Calculated properties

Within r2SCAN, Co₃Si [#59] is found to have a plasma frequency of 5.10 eV, a rms Fermi velocity of 2.98 ×10⁵ m/s, a resistivity times mean free path of 9.16 ×10⁻¹⁶ Ω m², a lowest plasma frequency of 4.54 eV, a highest plasma frequency of 5.86 eV and a resistivity times mean free path along best axis of 8.22 ×10⁻¹⁶ Ω m². Within r2SCAN, CrFeSi2 [P21] is found to have a plasma frequency of 0.74 eV, a rms Fermi velocity of 1.10 ×10⁵ m/s, a resistivity times mean free path of 114 ×10⁻¹⁶ Ω m², a lowest plasma frequency of 0.37 eV, a highest plasma frequency of 1.01 eV and a resistivity times mean free path along best axis of 73.2 ×10⁻¹⁶ Ω m². Within r2SCAN, Hg₂Nd [#191] is found to have a plasma frequency of 5.11 eV, a rms Fermi velocity of 6.13 ×10⁵ m/s, a resistivity times mean free path of 12.3 ×10⁻¹⁶ Ω m², a lowest plasma frequency of 4.46 eV, a highest plasma frequency of 6.21 eV and a resistivity times mean free path along best axis of 7.87 ×10⁻¹⁶ Ω m². V2Pd4Au3 [C2/m] was studied in r2SCAN, where its plasma frequency equals 2.95 eV, its rms Fermi velocity equals 2.86 ×10⁵ m/s, its resistivity times mean free path equals 18.0 ×10⁻¹⁶ Ω m², its lowest plasma frequency equals 2.09 eV, its highest plasma frequency equals 3.48 eV and its resistivity times mean free path along best axis equals 14.2 ×10⁻¹⁶ Ω m². Within r2SCAN, Al₄Ni₂LuLa [#38] is found to have a plasma frequency of 3.60 eV, a rms Fermi velocity of 4.36 ×10⁵ m/s, a resistivity times mean free path of 18.2 ×10⁻¹⁶ Ω m², a lowest plasma frequency of 2.81 eV, a highest plasma frequency of 4.24 eV and a resistivity times mean free path along best axis of 13.0 ×10⁻¹⁶ Ω m². Within r2SCAN, ZnAg [#63] is found to have a plasma frequency of 8.55 eV, a rms Fermi velocity of 13.4 ×10⁵ m/s, a resistivity times mean free path of 9.33 ×10⁻¹⁶ Ω m², a lowest plasma frequency of 7.79 eV, a highest plasma frequency of 9.12 eV and a resistivity times mean free path along best axis of 8.52 ×10⁻¹⁶ Ω m². Ga₄AuLa₅ [#123] was studied in r2SCAN, where its plasma frequency equals 3.06 eV, its rms Fermi velocity equals 3.64 ×10⁵ m/s, its resistivity times mean free path equals 23.5 ×10⁻¹⁶ Ω m², its lowest plasma frequency equals 2.33 eV, its highest plasma frequency equals 3.37 eV and its resistivity times mean free path along best axis equals 20.4 ×10⁻¹⁶ Ω m². Within r2SCAN, Ti3V2Ga6 [Pmmn] is found to have a plasma frequency of 2.32 eV, a rms Fermi velocity of 2.25 ×10⁵ m/s, a resistivity times mean free path of 22.5 ×10⁻¹⁶ Ω m², a lowest plasma frequency of 1.83 eV, a highest plasma frequency of 2.95 eV and a resistivity times mean free path along best axis of 14.3 ×10⁻¹⁶ Ω m². Ba₆Ge₂ON [#225] was studied in r2SCAN+rVV10, where its plasma frequency equals 2.28 eV, its rms Fermi velocity equals 2.92 ×10⁵ m/s and its resistivity times mean free path equals 30.0 ×10⁻¹⁶ Ω m². LaHfAuAs3 [P21/m] was studied in r2SCAN, where its plasma frequency equals 2.64 eV, its rms Fermi velocity equals 4.44 ×10⁵ m/s, its resistivity times mean free path equals 32.2 ×10⁻¹⁶ Ω m², its lowest plasma frequency equals 2.08 eV, its highest plasma frequency equals 3.43 eV and its resistivity times mean free path along best axis equals 18.8 ×10⁻¹⁶ Ω m². Within r2SCAN, Hf10Si7 [P-31m] is found to have a plasma frequency of 2.63 eV, a rms Fermi velocity of 3.45 ×10⁵ m/s, a resistivity times mean free path of 25.8 ×10⁻¹⁶ Ω m², a lowest plasma frequency of 1.96 eV, a highest plasma frequency of 3.63 eV and a resistivity times mean free path along best axis of 14.7 ×10⁻¹⁶ Ω m². AlIrNiMn [#216] was studied in r2SCAN, where its plasma frequency equals 5.09 eV, its rms Fermi velocity equals 7.71 ×10⁵ m/s, its resistivity times mean free path equals 15.9 ×10⁻¹⁶ Ω m² and its spin polarisation of current equals 98 %.